Simulation summary

| formula | symmetry | system | theory | remark | defect formation enthalpy with the Fermi energy at midgap [eV] |
|---|---|---|---|---|---|
| monoclinic lanthanum zirconate (La₂Zr₂O₇) | No. 12 | point defect Hᵢ, growth conditions giving the lowest defect formation energy | r2SCAN with HSE06 band edges | - | 0.57 |
| HgP2 | P43212 | P vacancy, site 8b at 0.02 0.02 0.63, in the growth that favours it most | r2SCAN with HSE06 band edges | further charges may be stable | 1.54 |
| orthorhombic Sc₂TeS₂ | No. 71 | point defect N_S, growth conditions giving the lowest defect formation energy | r2SCAN+rVV10 with HSE06 band edges | further charges may be stable | 0.86 |
| tetragonal strontium magnesium tungstate | - | point defect Li_Sr, growth conditions giving the lowest defect formation energy | r2SCAN with HSE06 band edges | - | 0.99 |
| CaTi2O4-type magnesium aluminate | - | point defect Tm_Mg, growth conditions giving the lowest defect formation energy | r2SCAN with HSE06 band edges | further charges may be stable | 0.01 |
| hexagonal gallium iodate (Ga(IO₃)₃) | No. 173 | point defect Sn_Ga, reservoirs: phases into which the host would decompose | r2SCAN with HSE06 band edges | further charges may be stable | 1.09 |
| orthorhombic scandium(III) telluride (Sc₂Te₃) | No. 70 | point defect Sb_Te, Wyck. 32h, x/a = 0.12, y/b = 0.37, z/c = 0.54, allowed chemical potentials that minimize the defect's E_f | r2SCAN+rVV10 with HSE06 band edges | - | 0.73 |
| tetragonal Ag₂CuPS₄ | No. 82 | point defect V_Ag, 2c site (0, 0.5, 0.25), most favorable growth conditions for this defect | r2SCAN with HSE06 band edges | - | -0.44 |
| InAlAs2 | R3m | Si on Al's site, in the growth that favours it most | r2SCAN+rVV10 with HSE06 band edges | - | 0.56 |
| triclinic In₃AsSe₆ | No. 2 | point defect Mg_In, 2i, frac. coords. 0.35 0.64 0.64, growth conditions minimizing the defect's E_form | r2SCAN+rVV10 with HSE06 band edges | - | 0.18 |
| monoclinic CuInSeS | No. 9 | point defect Cu_In, growth conditions giving the lowest defect formation energy | r2SCAN with HSE06 band edges | - | 1.03 |
| orthorhombic MgHf₂O₅ | No. 63 | point defect V_Hf, growth conditions giving the lowest defect formation energy | r2SCAN with HSE06 band edges | - | 3.48 |